Calculated properties

* BaOs2P2 in I4/mmm: r²SCAN unit cell volume 201.6 Å³, number of atoms in the cell 10, volume per atom 20.16 Å³
* MgHfPt2Sb2 in No. 115: r²SCAN+rVV10 unit-cell volume (6 atoms) 126.2 Å³
* Sr2Fe2O5 in No. 47: r²SCAN unit cell volume (9 atoms) 114.1 Å³
* stannite-type Cu2CoGeS4: HSEsol cell volume (Z = 2) 287.8 Å³
* K4ScNp3O12 in No. 12: r²SCAN+U unit-cell volume 597.2 Å³, number of atoms in the cell 40
* olivine Cd2GeO4: BLYP volume of the conventional unit cell (Z = 4) 415.5 Å³
* RbWO2F2 in No. 123: r²SCAN+rVV10 volume of the conventional unit cell 93.90 Å³, number of formula units Z 1, volume per atom 15.65 Å³
* K5AgPb3I12 in No. 6: HSEsol unit cell volume 989.9 Å³, number of atoms in the cell 21, volume per atom 47.14 Å³
* Hf3Zr3CoAl2 in No. 189: r²SCAN conventional cell volume 178.6 Å³, number of atoms in the cell 9
* CoAlF6 in No. 225: GGA-PBE conventional cell volume (Z = 4) 425.0 Å³
* TiMn2Fe5 in No. 139: LDA (remark: doubtful) cell volume 166.6 Å³, number of formula units Z 2
* Nb2Se2S in No. 11: r²SCAN+D4 cell volume V (10 atoms) 196.2 Å³
* Rb3As5O9 in No. 157: GGA-PBE volume of the conventional unit cell (Z = 1) 381.0 Å³, volume per atom 22.41 Å³
* Ti4C3Bi in R-3m: r²SCAN cell volume (hexagonal axes) 314.6 Å³, number of atoms in the cell 24
* WReO6 in No. 123: GGA-PBEsol cell volume V 108.7 Å³, number of formula units Z 1
* In2B2P3As in No. 160: LDA conventional cell volume (hexagonal axes, Z = 3) 427.7 Å³
* AuCu3-type YTl3 in Pm-3m: r²SCAN cell volume V (Z = 1) 106.0 Å³
* Ag2TaAsO6 in No. 2: SevenNet-l3i5 (machine-learned potential) conventional cell volume 305.6 Å³, number of atoms in the cell 20, volume per atom 15.28 Å³
* LaScAsTe in No. 160: r²SCAN unit cell volume (hexagonal axes) 326.7 Å³, number of formula units Z 3
* CaLaPt4 in No. 71: rMS-RPBEl unit-cell volume 269.2 Å³, number of formula units Z 2
* Sb2Se2S in No. 62: r²SCAN+rVV10 unit cell volume (Z = 4) 527.0 Å³
* Re3OsN in No. 25: r²SCAN unit cell volume (Z = 4) 251.6 Å³, volume per atom 12.58 Å³
* B2 TiPd: GGA-PBE unit cell volume (Z = 1) 31.99 Å³
* CoPt4Zn in No. 123: r²SCAN unit-cell volume (Z = 1) 85.53 Å³
* Ti5W3 in No. 65: GGA-PBEsol unit cell volume 251.2 Å³, number of formula units Z 2
* In4AsSb3 in No. 121: r²SCAN cell volume 535.5 Å³, number of formula units Z 2
* InGa5N5Sb in No. 156: vdW-DF3-opt1 unit cell volume (12 atoms) 176.8 Å³
* MgS in No. 216: HSE unit cell volume (Z = 4) 181.6 Å³, volume per atom 22.70 Å³
* In3BP4 in No. 215: GFN1-xTB (tight binding) unit cell volume 179.0 Å³, number of atoms in the cell 8
* LuInB2O6 in No. 148: GGA-PBEsol unit-cell volume (hexagonal axes, Z = 3) 326.5 Å³
* Cd2MgZnS2Se2 in Pm: r²SCAN+D3(BJ) cell volume 195.5 Å³, number of formula units Z 1, volume per atom 24.44 Å³
* Ba2PbSnO6 in No. 12: r²SCAN conventional cell volume (Z = 2) 298.6 Å³